formula  space group  functional  result
ArCaCl₂  #166  r²SCAN+rVV10  unit cell volume (hexagonal axes) 369.2 Å³; number of atoms in the cell 12
LaRh  #63  MS2  unit cell volume (8 atoms) 183.6 Å³
Mg3Pd2PtZn3  P-62m  r2SCAN  conventional cell volume 139.9 Å³; number of formula units Z 1
Ga₂TeS₂  #109  HSE06+D3  unit cell volume (20 atoms) 489.0 Å³; volume per atom 24.45 Å³
Ba₅Au₆  #65  r2SCAN  unit-cell volume (22 atoms) 715.4 Å³; volume per atom 32.52 Å³
Lu₃MoO  #167  r2SCAN  unit cell volume (hexagonal axes) 575.8 Å³; number of atoms in the cell 30
Tb₄GaSbS₉  #41  r2SCAN  unit cell volume 2662 Å³; number of formula units Z 8
CdZn₂SSe₂  #119  PBEsol+D3(BJ)  cell volume V 267.7 Å³; number of formula units Z 2
BaNiSiGe  #6  r2SCAN  cell volume (8 atoms) 168.8 Å³
SnHfO₄  #31  PBEsol  unit cell volume (12 atoms) 148.1 Å³
LiMgCuAl  #216  PBEsol  unit cell volume (Z = 4) 232.2 Å³
NaPrP₂S₆  #14  r2SCAN  unit cell volume (40 atoms) 914.4 Å³
ordered HgSe₀.₁₂₅S₀.₃₇₅Te₀.₅  #5  PBEsol  volume of the unit cell 967.2 Å³; number of atoms in the cell 32
Ag₂Au₆Sn  #44  HSE06  cell volume (Z = 2) 326.2 Å³
alpha′-CoFe  -  LDA  unit cell volume 21.21 Å³; number of atoms in the cell 2; volume per atom 10.61 Å³
AgInSnSe₄  #82  r²SCAN+rVV10  unit cell volume 390.2 Å³; number of formula units Z 2
AgTl  #221  r2SCAN  cell volume V 45.74 Å³; number of formula units Z 1
MgHf₃C  #221  PET-MAD-S 1.6 (machine-learned potential)  volume of the conventional unit cell (5 atoms) 92.51 Å³; volume per atom 18.50 Å³
Cs₂HgSnTe₄  #121  r²SCAN+rVV10  unit cell volume (16 atoms) 620.5 Å³
GaBiCl₆  #149  rVV10  unit cell volume (Z = 1) 222.6 Å³
AuSn  Pnma  PET-OMAD-S (machine-learned potential)  conventional cell volume 171.4 Å³; number of atoms in the cell 8
BeZn₄Se₄Te  #8  HSE06  unit cell volume 457.4 Å³; number of formula units Z 2; volume per atom 22.87 Å³
Na₂InGaS₄  #82  r2SCAN  unit cell volume 394.6 Å³; number of formula units Z 2
K₃Zn₂F₇  #139  r2SCAN  unit-cell volume (24 atoms) 345.8 Å³; volume per atom 14.41 Å³